First-principles data

Sc3PdGaSn (space group I4/mmm)
functional: OFR2
V/N: 20 Å3/atom

FeLi2P2O7 (space group C2/c, monoclinic)
functional: r²SCAN+U
magnetic moment per atom: 0.0 μ_B/atom

AsSe2 (space group C2/m)
functional: r²SCAN+rVV10
CBM effective mass: 0.30 m_0

Fe3Co5 (space group Amm2)
functional: DFT-r2SCAN
free-carrier plasma frequency: 6.83 eV
RMS Fermi velocity: 5.58 ×10⁵ m/s
interconnect figure of merit ρλ: 7.99 ×10⁻¹⁶ Ω m²
ωp,min: 6.70 eV
Drude plasma energy (maximum over directions): 6.93 eV
ρ × λ (best axis): 7.57 ×10⁻¹⁶ Ω m²

In4NiCoCa2 (space group Amm2, orthorhombic)
functional: v2-sregTM
DOS within ~0.2 eV of EF: 0.673 states/eV per atom

Bi2ErO4Cl (space group P4/mmm, tetragonal), vacant Cl site, under the most favorable growth conditions for the defect
functional: r²SCAN with HSE06 band edges
formation energy with the Fermi level at midgap: -0.68 eV

SnZr2Y (space group Cmcm, orthorhombic)
functional: DFT-r2SCAN
volume-normalized absorption cross section of a small nanosphere in water (400–700 nm): 16 μm²/μm³
volume-normalized absorption cross section of a small nanosphere in water (700–1350 nm): 5.1 μm²/μm³

ZrBi3Ag3Se8 (space group R-3m, rhombohedral)
functional: r²SCAN+rVV10 shifted to the HSE06 gap
RI at 589 nm (polarization ⊥ c): 6.14
n (E ∥ c, λ = 589 nm): 4.93

In2AuLa3 (space group P4/mmm, tetragonal)
functional: DFT-r2SCAN
unscreened Drude plasma energy: 3.80 eV
smallest principal value of unscreened ħω_p: 3.70 eV
lowest-energy plasmon: 11.51 eV
Q_LSP (−ε′/ε″) at 633 nm: 0.27
solar absorptance of an opaque sample: 39 %
daylight transmittance of a 10 nm film: 25 %

Zn3La3Mg6AsP8 (space group P31m, trigonal), two dopants in close proximity
functional: optB88-vdW
theoretical largest gap near EF: 0.677 eV
theoretical energy gap between occupied and unoccupied states: 0.677 eV

Sc6As3P2Se (space group C2/m, monoclinic)
functional: DFT-r2SCAN
volume-normalized absorption cross section of a small nanosphere in water (400–700 nm): 12 μm²/μm³
volume-normalized absorption cross section of a small nanosphere in water (700–1350 nm): 4.8 μm²/μm³

orthorhombic BeSiN2 (space group Pna2_1, orthorhombic), (001)-plane biaxial strain: -0.75%
functional: DFT-HSE06
theoretical smallest valence-to-conduction band gap at the same k-point: 6.666 eV
mh* (harmonic average over directions): 0.781 m_0
strain energy Es: 1.909 meV/atom
average in-plane stress (tensile positive): -4.769 GPa

Nb2Nd4Na2K2O13 (space group C2/c, monoclinic)
functional: DFT-r2SCAN
remark: 4f levels left out
ΔE_hull: 0.0 meV/atom
volumetric mass density: 5.13 g cm⁻³

Ga4Co3Mn (space group P4/mmm, tetragonal)
functional: DFT-r2SCAN
volume-normalized absorption cross section of a small nanosphere in water (400–700 nm): 16 μm²/μm³
volume-normalized absorption cross section of a small nanosphere in water (700–1350 nm): 6.3 μm²/μm³

SnPbSTe (space group P2/m, monoclinic)
functional: PET-OMAD-S (machine-learned potential)
ΔEf: -0.4 eV per atom

B2PSb (space group R3m, rhombohedral), under an applied pressure of 12 GPa
functional: DFT-PBEsol
lowest optical-branch frequency at the BZ center (negative for an imaginary mode): 137.9 cm-1
lattice thermal conductivity (κxx + κyy + κzz)/3 at room temperature: 228.3 W/(m K)
lattice thermal conductivity perpendicular to the c axis at room temperature: 252.5 W/(m K)
lattice thermal conductivity κL along c at room temperature: 179.8 W/(m K)
κl,avg (300 K, no isotope scattering): 290.5 W/(m K)